1. Hf2O8SiZr (P-42m, No. 111): DFT (r2SCAN) cell volume V (Z = 1) 124.8 Å³
2. BiF5N2 (Immm, No. 71): r2SCAN+D3(BJ) (remark: doubtful: two programs disagree under rev-vdW-DF2) cell volume 271.3 Å³, number of formula units Z 2
3. Ag2CaGa (R-3m, No. 166): DFT-PBEsol cell volume (hexagonal axes) 251.5 Å³, number of formula units Z 3
4. CdSnTe2 (P3m1, No. 156): r2SCAN+rVV10 cell volume (Z = 1) 135.7 Å³, volume per atom 33.93 Å³
5. GaNb2P (R-3m, No. 166): DFT (r2SCAN) volume of the unit cell (hexagonal axes, 12 atoms) 205.1 Å³, volume per atom 17.09 Å³
6. indium bismuthide (F-43m, No. 216): DFT (LDA) unit cell volume 292.9 Å³, number of formula units Z 4
7. Heusler Ru2SnTi: vdW-DF-cx cell volume V (Z = 4) 241.8 Å³, volume per atom 15.11 Å³
8. beta-tin (I41/amd, No. 141): PBEsol+D3(BJ) unit cell volume (4 atoms) 103.2 Å³
9. RuV2O6 (P42/mnm): r2SCAN+U conventional cell volume 182.0 Å³, number of atoms in the cell 18
10. AlCMn3 (Pm-3m, No. 221): MACE-MPA-0 (machine-learned potential) cell volume V 56.47 Å³, number of atoms in the cell 5, volume per atom 11.29 Å³
11. monoclinic digallium triselenide: r2SCAN0 unit-cell volume (20 atoms) 498.4 Å³
12. BaHgKSb (F-43m, No. 216): DFT (r2SCAN) volume of the unit cell (Z = 4) 575.8 Å³
13. CrO5V2 (Cmcm, No. 63): DFT (r2SCAN) volume of the conventional unit cell 350.1 Å³, number of formula units Z 4
14. BeAg2GeSe4 (I-42m): r2SCAN+rVV10 unit-cell volume 363.0 Å³, number of atoms in the cell 16
15. CdPbS2 (P4/mmm, No. 123): DFT-PBEsol volume of the unit cell 82.89 Å³, number of atoms in the cell 4, volume per atom 20.72 Å³
16. Bi2O6Te (Ccce, No. 68): rMS-RPBEl unit-cell volume (Z = 4) 536.5 Å³, volume per atom 14.90 Å³
17. Bi2Ir (P21/c, No. 14): DFT-PBEsol unit-cell volume 294.9 Å³, number of atoms in the cell 12
18. CGeSi2 (P3m1, No. 156): GFN1-xTB (tight binding) conventional cell volume (12 atoms) 199.0 Å³, volume per atom 16.58 Å³
19. Ag2Br6Sn (Fm-3m, No. 225): DFT-PBEsol cell volume 1032 Å³, number of atoms in the cell 36
20. IrTa2 (I4/mcm, No. 140): PET-OMat-S (machine-learned potential) cell volume V (Z = 4) 211.8 Å³, volume per atom 17.65 Å³
21. O4RuW (Cmmm, No. 65): PET-MAD-S 1.6 (machine-learned potential) conventional cell volume 130.6 Å³, number of formula units Z 2
22. BaCu2O2 (I41/amd, No. 141): DFT-PBEsol conventional cell volume 320.8 Å³, number of atoms in the cell 20
23. FeGa5La (P4/mmm, No. 123): DFT-PBEsol (remark: not the ground state; doubtful) cell volume (Z = 1) 127.2 Å³, volume per atom 18.17 Å³
24. F6TlVZn (Imma, No. 74): r2SCAN+U cell volume (36 atoms) 556.2 Å³
25. Ge2IrLaPd (I-4m2, No. 119): LAK volume of the unit cell 199.8 Å³, number of formula units Z 2
26. Mo6N21Ti13 (P-31m, No. 162): DFT (r2SCAN) conventional cell volume (40 atoms) 395.6 Å³
27. Ta2NbWRu2 (Cmmm): optPBE-vdW unit cell volume (12 atoms) 197.0 Å³
28. GaVO4 (Pnc2): hybrid DFT (HSE06) conventional cell volume (12 atoms) 116.8 Å³
29. N2NaSc6 (P-3m1, No. 164): DFT-PBEsol unit cell volume 338.8 Å³, number of atoms in the cell 18, volume per atom 18.82 Å³
30. AuNi5Sn2 (I4/mmm, No. 139): SevenNet-l3i5 (machine-learned potential) unit-cell volume 225.7 Å³, number of atoms in the cell 16, volume per atom 14.11 Å³
31. CuIn4Ni2 (I4/mmm, No. 139): DFT (r2SCAN) cell volume V 243.8 Å³, number of atoms in the cell 14
32. LiCo2Ge (Fm-3m): DFT (r2SCAN) volume of the unit cell 170.0 Å³, number of atoms in the cell 16